We ran r2SCAN on tetragonal AcMgPb [I4/mmm] (remark: the magnetic order is undecided) and found that its magnetic moment is 0.17 μB/formula unit.

We ran PBEsol on tetragonal ZrAu2 [I4/mmm] and found that its magnetic moment is 0.00 μB/formula unit.

We ran LDA on rhombohedral Bi2ScFeO6 [R3] (remark: another spin order may be lower) and found that its magnetic moment is 5.0 μB/formula unit.

We ran r2SCAN on tetragonal Ni2VGe [P4/mmm] and found that its magnetic moment is 2.45 μB/formula unit.

When orthorhombic Tb2In3Pb3 [Pmmm] is calculated with r²SCAN+rVV10 (remark: 4f moments left out), the magnetic moment is 0.00 μB/formula unit.

We ran r²SCAN+rVV10 on monoclinic MgGa2SnN4 [Pc] and found that its magnetic moment is 0.00 μB/formula unit.

We ran r²SCANh on YNi2B2C [I4/mmm] and found that its magnetic moment is 0.28 μB/formula unit.

When orthorhombic diindium triselenide [Fddd] is calculated with r²SCAN+rVV10, the magnetic moment is 0.00 μB/formula unit.

When monoclinic MgV8O20 [Pm] is calculated with r²SCAN+rVV10 (remark: the magnetic order is undecided), the magnetic moment is 2.00 μB/formula unit.

We ran LDA on monoclinic chromium tetraphosphide [C2/c] and found that its magnetic moment is 0.00 μB/formula unit.

When rhombohedral LaBiFeAlO6 [R3] is calculated with TPSS (remark: not the ground state), the magnetic moment is 1.0 μB/formula unit.

We ran r²SCAN+U on CoSb2O6 [P321] and found that its magnetic moment is 1.00 μB/formula unit.

When monoclinic barium disulfide [C2/c] is calculated with r2SCAN, the magnetic moment is 0.00 μB/formula unit.

We ran r²SCAN+rVV10 on ZnAl6As4Se4 [F-43m] and found that its magnetic moment is 0.00 μB/formula unit.

We ran r²SCAN+U on trigonal Mg2MnF6 [P-31m] (remark: the magnetic order is undecided) and found that its magnetic moment is 0.00 μB/formula unit.

We ran r2SCAN on orthorhombic gallium monoxide [Pnnm] and found that its magnetic moment is 0.00 μB/formula unit.

When triclinic diarsenic trioxide [P1] is calculated with r2SCAN, the magnetic moment is 0.00 μB/formula unit.

We ran r2SCAN on orthorhombic Ca2Cu2In [Immm] and found that its magnetic moment is 0.00 μB/formula unit.

When rhombohedral Cs3Ag3Bi2 [R-3m] is calculated with r2SCAN, the magnetic moment is 0.00 μB/formula unit.

When BOF [P63/m] is calculated with r²SCAN+rVV10, the magnetic moment is 0.00 μB/formula unit.

We ran r2SCAN on Mg2BeH6 [P-1] and found that its magnetic moment is 0.00 μB/formula unit.

We ran r²SCAN+rVV10 on tetragonal Cs2PbCl2F2 [I4/mmm] and found that its magnetic moment is 0.00 μB/formula unit.

When hexagonal GdLuPb [P6_3/mmc] is calculated with r2SCAN, the magnetic moment is 8.8 μB/formula unit.

We ran r2SCAN on trigonal MnNi3Al2 [P-3m1] (remark: other calculations of this phase find no net moment) and found that its magnetic moment is 4.63 μB/formula unit.